Calculated properties

| Compound | Space group | Case | Method | Result |
|---|---|---|---|---|
| cobalt metastannate | #148 | at a temperature of 300 K | r2SCAN+U | frequency below which heat is carried in 100 nm grains (50%) 88 cm-1; frequency below which heat is carried in 100 nm grains (90%) 221 cm-1 |
| AtBaNiO₆ | #5 | at a temperature of 600 K | r2SCAN+U | frequency below which heat is carried in 100 nm grains (50%) 59 cm-1; frequency below which heat is carried in 100 nm grains (90%) 202 cm-1 |
| MgPS₂Se | #12 | at a temperature of 300 K | r2SCAN+rVV10 | frequency below which heat is carried in 100 nm grains (50%) 58 cm-1; frequency below which heat is carried in 100 nm grains (90%) 132 cm-1 |
| B₆CrInO₁₈Sr₆ | #148 | at a temperature of 600 K | r2SCAN+U | frequency below which heat is carried in 100 nm grains (50%) 58 cm-1; frequency below which heat is carried in 100 nm grains (90%) 165 cm-1 |
| BaCr₂O₄ (barium chromium oxide) | #59 | at a temperature of 300 K | r2SCAN+U | frequency below which heat is carried in 100 nm grains (50%) 176 cm-1; frequency below which heat is carried in 100 nm grains (90%) 295 cm-1 |
| orthorhombic CrVO4 | Cmcm | at 600 K | r2SCAN+U | frequency below which heat is carried in 100 nm grains (50%) 121 cm-1; frequency below which heat is carried in 100 nm grains (90%) 295 cm-1 |
| MnTeO3 | Pnma | at 300 K | r2SCAN+U | frequency below which heat is carried in 100 nm grains (50%) 63 cm-1; frequency below which heat is carried in 100 nm grains (90%) 267 cm-1 |
| CaMg₂Al₂N₄ (calcium magnesium aluminum nitride) | #8 | at a temperature of 600 K | r2SCAN | frequency below which heat is carried in 100 nm grains (50%) 141 cm-1; frequency below which heat is carried in 100 nm grains (90%) 435 cm-1 |
| EuMg2Bi2 | P-3m1 | at 300 K | r2SCAN+rVV10 | frequency below which heat is carried in 100 nm grains (50%) 55 cm-1; frequency below which heat is carried in 100 nm grains (90%) 78 cm-1 |
| AcO₂SeY | #99 | at a temperature of 600 K | r2SCAN | frequency below which heat is carried in 100 nm grains (50%) 60 cm-1; frequency below which heat is carried in 100 nm grains (90%) 218 cm-1 |
| La4N2Te3 | C2/m | at 600 K | r2SCAN+rVV10 | frequency below which heat is carried in 100 nm grains (50%) 52 cm-1; frequency below which heat is carried in 100 nm grains (90%) 380 cm-1 |
| tetragonal copper(I) sulfide | - | at a temperature of 300 K | r2SCAN | frequency below which heat is carried in 100 nm grains (50%) 43 cm-1; frequency below which heat is carried in 100 nm grains (90%) 115 cm-1 |
| Ba₂LaAlS₅ (barium lanthanum aluminum sulfide) | #36 | at a temperature of 300 K | r2SCAN+rVV10 | frequency below which heat is carried in 100 nm grains (50%) 54 cm-1; frequency below which heat is carried in 100 nm grains (90%) 151 cm-1 |
| LaNiO₂ (lanthanum nickel oxide) | #123 | at a temperature of 300 K | r2SCAN+U | frequency below which heat is carried in 100 nm grains (50%) 115 cm-1; frequency below which heat is carried in 100 nm grains (90%) 400 cm-1 |
| AgAsO2 | C2 | at 300 K | r2SCAN | frequency below which heat is carried in 100 nm grains (50%) 38 cm-1; frequency below which heat is carried in 100 nm grains (90%) 522 cm-1 |
| NaBa₃BiO₆ (sodium barium bismuth oxide) | #167 | at a temperature of 300 K | r2SCAN | frequency below which heat is carried in 100 nm grains (50%) 55 cm-1; frequency below which heat is carried in 100 nm grains (90%) 143 cm-1 |
| GeI₂La₂ | #164 | at a temperature of 300 K | r2SCAN+rVV10 | frequency below which heat is carried in 100 nm grains (50%) 47 cm-1; frequency below which heat is carried in 100 nm grains (90%) 124 cm-1 |
| ZnF3 | R-3c | at 300 K | r2SCAN | frequency below which heat is carried in 100 nm grains (50%) 79 cm-1; frequency below which heat is carried in 100 nm grains (90%) 325 cm-1 |
| Bi₂AlCrO₆ (bismuth aluminum chromium oxide) | #146 | at a temperature of 600 K | r2SCAN+U | frequency below which heat is carried in 100 nm grains (50%) 58 cm-1; frequency below which heat is carried in 100 nm grains (90%) 287 cm-1 |
| aluminium oxychloride | #29 | at a temperature of 300 K | r2SCAN+rVV10 | frequency below which heat is carried in 100 nm grains (50%) 261 cm-1; frequency below which heat is carried in 100 nm grains (90%) 426 cm-1 |
| K2CaSi2O5(CO3) | P6322 | at 300 K | r2SCAN | frequency below which heat is carried in 100 nm grains (90%) 493 cm-1 |
| Cu₂FeGeS₄ | #121 | at a temperature of 300 K | r2SCAN | frequency below which heat is carried in 100 nm grains (50%) 56 cm-1; frequency below which heat is carried in 100 nm grains (90%) 123 cm-1 |
| InNbO₈Te₂ | #29 | at a temperature of 600 K | r2SCAN | frequency below which heat is carried in 100 nm grains (50%) 70 cm-1; frequency below which heat is carried in 100 nm grains (90%) 549 cm-1 |
| Mn₂Co₂₁B₆ (manganese cobalt boride) | #225 | at a temperature of 300 K | r2SCAN | frequency below which heat is carried in 100 nm grains (50%) 75 cm-1; frequency below which heat is carried in 100 nm grains (90%) 194 cm-1 |